Calculated properties

Q: What does r2SCAN+rVV10 with HSE06 band edges give for a Sn vacancy defect (Vac_Sn) in tetragonal Sn2HgMgP4 in I-4 (site 2d at 0 0.5 0.75, in the growth that favours it most)?
A: The formation energy with Fermi level in mid gap is 1.78 eV.

Task: estimate the HSE06 with spin–orbit coupling result for cubic Al3GaAs4 in P-43m.
Answer: undoped Seebeck coefficient with scattering by density of states (900 K) -903 μV/K

Q: What does LC-ωPBE give for orthorhombic CdMgCa2O4 in Cmmm?
A: The computed band gap is 8.8 eV.

Q: What does r2SCAN+rVV10 give for a monoclinic InSbTe3(001) slab in P2/m?
A: The surface energy is 0.2 J/m2.

Q: What does optB86b-vdW give for IrAsTe in Pmn21?
A: The bulk modulus is 137 GPa.

Q: What does r²SCAN give for U2PS in R-3m?
A: The band centre from the Fermi level (filled shells, S 3p) is -5.05 eV.

Q: What does r2SCAN+U give for trigonal TiUBiO6 in P-31c?
A: The nearest neighbours (Ti–O) is 1.98 Å, the nearest neighbours (U–O) is 2.15 Å and the nearest neighbours (Bi–O) is 2.39 Å.

Q: What does HSE give for the (010) surface of SrBiO2Br in Cmcm (ending in Br over Sr, from the bulk band edges)?
A: The surface ionization energy is 6.9 eV.

Q: What does r²SCAN give for triclinic Pu3BaCs2O12 in P-1?
A: The effective density of valence states at 300 K is 5.4e+20 per cm³, the distance to the next valence band of its spin is 0.36 eV and the distance to the valence top of the other spin is 0.54 eV.

Q: What does r2SCAN shifted to the HSE06 gap give for monoclinic disodium hexasulfide in P21/c?
A: The computed onset above band gap is 0.05 eV, the onset of direct absorption at 10 per μm is 1.80 eV and the efficiency of an ideal solar cell 0.5 μm thick by direct absorption is 31.4 %.

Q: What does rVV10 give for TlCl2Br in Cm (remark: without LO-TO splitting)?
A: The highest zone-center phonon is 222 cm-1.

Task: estimate the r²SCAN result for orthorhombic Rh5Zr2Sb in Pbam.
Answer: reflectance (450 nm) 54 %, reflectance (550 nm) 55 %, reflectance (633 nm) 56 % and reflectance (650 nm) 57 %

Q: What does r2SCAN+U give for orthorhombic MoNbO4 in Cmmm?
A: The quadrupole coupling size (Mo) is 2.44 MHz and the highest NQR line (Mo) is 0.733 MHz.

Q: What does r2SCAN+rVV10 give for monoclinic C9H13NO4 in P21?
A: The energy above hull is 300 meV/atom, the cohesive energy is 4.55 eV/atom and the density is 1.37 g/cm³.

Task: estimate the r2SCAN+rVV10 result for CsNa3I4 in Cmmm.
Answer: electron density of states mass 0.32 m_e, effective density of conduction states at 300 K 4.6e+18 per cm³, distance to the next conduction band 0.99 eV, hole mass 2.0 m_e, hole density of states mass 2.8 m_e and effective density of valence states at 300 K 1.1e+20 per cm³

Task: estimate the r2SCAN+rVV10 result for amorphous C:H (81 at.% C and 19 at.% H, 2.298 g/cc) (remark: a learned potential made the glass; this method failed its lab check; its conductivities tend to be low).
Answer: Allen-Feldman thermal conductivity (600 K) 2.35 W/(m K)

Task: estimate the r2SCAN+rVV10 result for Ti (0001) deposited on TaBO4 (110).
Answer: shortest distance across 1.96 Å and interface dipole -0.238 eV

Q: What does r²SCAN give for tetragonal Co2ScSiB in I4mm?
A: The interband ε2 (0.5 eV) is 32, the interband ε2 (0.75 eV) is 28, the interband ε2 (1 eV) is 22, the interband ε2 (1.25 eV) is 23, the interband ε2 (1.5 eV) is 22 and the interband ε2 (2 eV) is 18.

Q: What does r²SCAN give for the (10-12) surface of Ni4Ta2O9 in P-3c1?
A: The surface energy is 1.2 J/m2.

Task: estimate the HSE result for Y2NiZnC in P4/mmm.
Answer: formation energy -0.3 eV/atom

Task: estimate the HSE06 with spin–orbit coupling result for tetragonal Ag2BaGeS4 in I-42m.
Answer: undoped carriers of each sign (900 K) 7.1e+14 per cm³

Q: What does r²SCAN give for Li2AgHgF8 in P-1?
A: The electron effective mass is 13.00 m_e.

Task: estimate the r²SCAN result for LuMoO4Cl in P-1.
Answer: electron mass (at 18° from [1−1−1]) 1.4 m_e, electron mass (at 18° from [1−11]) 2.2 m_e and electron mass (at 21° from [11−1]) 2.7 m_e

Task: estimate the r²SCAN result for tetragonal CuPt14W in P4/mmm.
Answer: mean interband ε2 from 800 to 2500 nm 82

Task: estimate the r2SCAN with spin–orbit coupling result for trigonal Ag2BaS2 in P-3m1.
Answer: undoped conductivity over relaxation time (a, 900 K) 0.0016 ×10¹⁸ per Ω m s and undoped conductivity over relaxation time (c, 900 K) 0.0015 ×10¹⁸ per Ω m s

Task: estimate the r²SCAN result for CdSiBi2 in I-42d (+2% uniaxial strain along [100]).
Answer: energy relative to the unstrained cell 1.471 meV/atom and uniaxial stress, positive in tension 0.715 GPa

Q: What does r2SCAN+rVV10 give for triclinic C15H11NO4 in P-1?
A: The energy above hull is 184 meV/atom, the cohesive energy is 5.36 eV/atom and the density is 1.56 g/cm³.

Q: What does GGA-PBEsol give for rhombohedral MnGa4CuSe8 in R3m (+1.5% biaxial strain in the (0001) plane)?
A: The strain normal to the (0001) plane is -1.003 %.

Task: estimate the evGW0 result for rhombohedral potassium metaborate in R-3c.
Answer: computed band gap 8.2 eV

Task: estimate the r²SCAN result for tetragonal ZrCaSi in P4/nmm (remark: the magnetic order is undecided).
Answer: magnetic moment 0.1 μB/atom

Task: estimate the r²SCAN result for chalcopyrite SnBeN2.
Answer: bulk modulus 169 GPa

Task: estimate the PET-OMat-S+D3(BJ) (machine-learned potential) result for tetragonal vanadium(V) oxide arsenate in P4/nmm (on the lattice of VPO5).
Answer: lowest optical phonon at the zone centre (negative if imaginary) -89.96 cm⁻¹